First-principles data

r2SCAN, against HSE06's band edges gives Co at the Fe position in FePS (P2_1/c) an EC − ED of the dopant of 0.34 eV and an ionization energy of the deepest defect level, measured from the nearer band edge of 0.34 eV.